Calculated properties

Ca5Sb2Si (No. 164) by r2SCAN+rVV10 => net magnetic moment 0.00 μB per formula unit